- Cd3Ba4Li2P6 [Cmcm]: r2SCAN with spin–orbit coupling electronic band gap at the r2SCAN+SOC level 0.76 eV
- GePSe [Pnna]: r2SCAN with spin–orbit coupling electronic band gap at the r2SCAN+SOC level 1.70 eV
- Sr(ClO4)2·4H2O [P-1]: r2SCAN with spin–orbit coupling electronic band gap at the r2SCAN+SOC level 6.46 eV
- RbHBrF [Cm]: r2SCAN with spin–orbit coupling electronic band gap at the r2SCAN+SOC level 5.19 eV
- C14H22 [P21/c]: r2SCAN with spin–orbit coupling electronic band gap at the r2SCAN+SOC level 4.60 eV
- Na2In2B2P4O18H2 [P21/c]: r2SCAN with spin–orbit coupling electronic band gap at the r2SCAN+SOC level 5.11 eV
- BiSrF5 [Pbcm]: r2SCAN with spin–orbit coupling electronic band gap at the r2SCAN+SOC level 5.32 eV
- Sc2CBr2 [R-3m]: r2SCAN with spin–orbit coupling electronic band gap at the r2SCAN+SOC level 0.92 eV
- CH6CaN2O10Re2 [P-1]: r2SCAN with spin–orbit coupling electronic band gap at the r2SCAN+SOC level 3.74 eV
- PbLiKSe2 [C2/m]: r2SCAN with spin–orbit coupling electronic band gap at the r2SCAN+SOC level 1.59 eV
- ZrCu2Sr2Se5 [C2/m]: r2SCAN with spin–orbit coupling electronic band gap at the r2SCAN+SOC level 0.11 eV
- AgLiH2F8 [P-1]: r2SCAN with spin–orbit coupling electronic band gap at the r2SCAN+SOC level 1.87 eV
- SnY2Rb2S6 [C2/m]: r2SCAN with spin–orbit coupling electronic band gap at the r2SCAN+SOC level 1.81 eV
- Tl2U3O14Te2 [P-1]: r2SCAN with spin–orbit coupling electronic band gap at the r2SCAN+SOC level 1.88 eV
- AgLi2SbSe4 [I-4]: r2SCAN with spin–orbit coupling electronic band gap at the r2SCAN+SOC level 1.12 eV
- C12H14Cl2N2O8 [P-1]: r2SCAN with spin–orbit coupling electronic band gap at the r2SCAN+SOC level 3.60 eV
- C16H8BrClF3NO [P-1]: r2SCAN with spin–orbit coupling electronic band gap at the r2SCAN+SOC level 2.44 eV
- Pb3Pa2Se8 [C2/m]: r2SCAN with spin–orbit coupling electronic band gap at the r2SCAN+SOC level 0.67 eV
- BiK3O4 [P-1]: r2SCAN with spin–orbit coupling electronic band gap at the r2SCAN+SOC level 1.87 eV
- ThRb2I4Cl2 [C2/m]: r2SCAN with spin–orbit coupling electronic band gap at the r2SCAN+SOC level 3.51 eV
- C22H28F2O9 [C2]: r2SCAN with spin–orbit coupling electronic band gap at the r2SCAN+SOC level 4.12 eV
- K2PbSnTe4 [I-42m]: r2SCAN with spin–orbit coupling electronic band gap at the r2SCAN+SOC level 0.44 eV
- TaCs3Te2S2 [Fmm2]: r2SCAN with spin–orbit coupling electronic band gap at the r2SCAN+SOC level 2.15 eV
- CdBaRb2P2 [Pmc21]: r2SCAN with spin–orbit coupling electronic band gap at the r2SCAN+SOC level 0.44 eV